At the LDA+U level, MnTiN2 (space group P3m1) shows a spin-spiral twist rate from the generalised Bloch theorem of 787 ° per nm.